Computed values

r²SCAN predicts that intermetallic PtAg5 [P-62m] has a volume of the conventional unit cell (Z = 1) of 101.3 Å³ and a volume per atom of 16.89 Å³.
PBE+D3(BJ) predicts that TiSSe [P3m1] has a volume of the conventional unit cell (3 atoms) of 57.96 Å³.
r²SCAN+rVV10 gives rubidium thallium gold sulfide (Rb2TlAuS2) [C2/c] a volume of the conventional unit cell (24 atoms) of 772.3 Å³ and a volume per atom of 32.18 Å³.
PET-OMat-S (machine-learned potential) gives AlAgC4N4 [P-43m] a volume of the conventional unit cell of 237.9 Å³ and a number of atoms in the cell of 10.
SevenNet-l3i5 (machine-learned potential) gives MnS2 [Pnnm] a volume of the conventional unit cell (6 atoms) of 85.05 Å³.
GGA-PBEsol predicts that NbTaC2 [R-3m] has a volume of the conventional unit cell (hexagonal axes, 12 atoms) of 131.8 Å³.
GGA-PBEsol gives copper niobium oxide (Cu3NbO4) [I-42m] a volume of the conventional unit cell of 193.2 Å³, a number of formula units Z of 2 and a volume per atom of 12.08 Å³.
GGA-PBEsol predicts that Fe5Co3PtNi [P4mm] has a volume of the conventional unit cell (10 atoms) of 114.6 Å³.